r2SCAN predicts that SrMg5Ga2 [Immm, #71] has a field gradient Vzz (Sr) of 4.76 ×10²¹ V/m², a field gradient's asymmetry (Sr) of 0.22, a quadrupole coupling size (Sr) of 35.1 MHz, a highest NQR line (Sr) of 5.83 MHz, a field gradient Vzz (Ga) of 1.54 ×10²¹ V/m² and a field gradient's asymmetry (Ga) of 0.13.

r2SCAN predicts that Bi2O2S [Pnnm] has a field gradient Vzz (Bi) of -22.1 ×10²¹ V/m², a field gradient's asymmetry (Bi) of 0.19, a quadrupole coupling size (Bi) of 226 MHz, a highest NQR line (Bi) of 37.5 MHz, a field gradient Vzz (O) of 2.76 ×10²¹ V/m² and a field gradient's asymmetry (O) of 0.79.

r2SCAN+U predicts that Sr2CoTiO6 [Fm-3m, #225] has a field gradient Vzz (O) of 10.3 ×10²¹ V/m², a field gradient's asymmetry (O) of 0.15, a quadrupole coupling size (O) of 6.38 MHz and a highest NQR line (O) of 1.90 MHz.

r2SCAN predicts that CrMn2SbN [P4/mmm] has a field gradient Vzz (Cr) of -3.06 ×10²¹ V/m², a field gradient's asymmetry (Cr) of 0.00, a quadrupole coupling size (Cr) of 11.1 MHz, a highest NQR line (Cr) of 5.54 MHz, a field gradient Vzz (Mn) of -8.05 ×10²¹ V/m² and a field gradient's asymmetry (Mn) of 0.21.

r2SCAN gives IrPd3Al4 [R3, #146] a field gradient Vzz (Pd) of 4.25 ×10²¹ V/m², a field gradient's asymmetry (Pd) of 0.19, a quadrupole coupling size (Pd) of 67.8 MHz and a highest NQR line (Pd) of 20.2 MHz.

r2SCAN+rVV10 predicts that C10H28Cl2N2O2S2 [P-1, #2] has a field gradient Vzz (O) of 16.7 ×10²¹ V/m², a field gradient's asymmetry (O) of 0.14, a quadrupole coupling size (O) of 10.3 MHz, a highest NQR line (O) of 3.09 MHz, a field gradient Vzz (N) of 2.14 ×10²¹ V/m² and a field gradient's asymmetry (N) of 0.50.

r2SCAN predicts that Fe2Rh3Al [Cmmm, #65] has a field gradient Vzz (Fe) of 1.35 ×10²¹ V/m², a field gradient's asymmetry (Fe) of 0.88, a field gradient Vzz (Al) of 0.36 ×10²¹ V/m², a field gradient's asymmetry (Al) of 0.80, a quadrupole coupling size (Al) of 1.26 MHz and a highest NQR line (Al) of 0.345 MHz.

r2SCAN+U predicts that Ba2Cr2Ti4O13 [C2/m] has a field gradient Vzz (Ba) of 12.6 ×10²¹ V/m², a field gradient's asymmetry (Ba) of 0.58, a quadrupole coupling size (Ba) of 72.0 MHz, a highest NQR line (Ba) of 38.0 MHz, a field gradient Vzz (Cr) of -0.83 ×10²¹ V/m² and a field gradient's asymmetry (Cr) of 0.59.

r2SCAN+U+rVV10 gives Cs3TlFe2Cl8 [C2, #5] a field gradient Vzz (Tl) of 4.28 ×10²¹ V/m², a field gradient's asymmetry (Tl) of 0.85, a field gradient Vzz (Fe) of 15.1 ×10²¹ V/m² and a field gradient's asymmetry (Fe) of 0.53.

r2SCAN+U+rVV10 gives Rb2CrBr6 [Fm-3m, #225] a field gradient Vzz (Rb) of 0.00 ×10²¹ V/m², a field gradient Vzz (Cr) of -0.01 ×10²¹ V/m², a field gradient Vzz (Br) of 13.3 ×10²¹ V/m², a field gradient's asymmetry (Br) of 0.00, a quadrupole coupling size (Br) of 99.0 MHz and a highest NQR line (Br) of 49.5 MHz.

r2SCAN gives Ir2Al2Si [P-3m1, #164] a field gradient Vzz (Al) of -2.18 ×10²¹ V/m², a field gradient's asymmetry (Al) of 0.00, a quadrupole coupling size (Al) of 7.71 MHz, a highest NQR line (Al) of 2.31 MHz, a field gradient Vzz (Si) of 4.88 ×10²¹ V/m² and a field gradient's asymmetry (Si) of 0.00.

r2SCAN gives HfZr2Ni3PdAs4 [Pm, #6] a field gradient Vzz (Hf) of -8.01 ×10²¹ V/m², a field gradient's asymmetry (Hf) of 0.15, a quadrupole coupling size (Hf) of 652 MHz and a highest NQR line (Hf) of 139 MHz.

r2SCAN+rVV10 predicts that TlAgSnBr6 [P-31c, #163] has a field gradient Vzz (Br) of 36.4 ×10²¹ V/m², a field gradient's asymmetry (Br) of 0.42, a quadrupole coupling size (Br) of 272 MHz and a highest NQR line (Br) of 140 MHz.

r2SCAN predicts that ThCo2GeC [Cmcm, #63] has a field gradient Vzz (Th) of -21.5 ×10²¹ V/m², a field gradient's asymmetry (Th) of 0.50, a quadrupole coupling size (Th) of 1620 MHz, a highest NQR line (Th) of 465 MHz, a field gradient Vzz (Co) of 2.46 ×10²¹ V/m² and a field gradient's asymmetry (Co) of 0.34.

r2SCAN gives Ba7Ag(BO3)6 [P-1, #2] a field gradient Vzz (Ag) of -10.0 ×10²¹ V/m² and a field gradient's asymmetry (Ag) of 0.47.

r2SCAN+rVV10 predicts that Rb2TaTe3 [P-1, #2] has a field gradient Vzz (Ta) of -23.4 ×10²¹ V/m², a field gradient's asymmetry (Ta) of 0.57, a quadrupole coupling size (Ta) of 1797 MHz and a highest NQR line (Ta) of 372 MHz.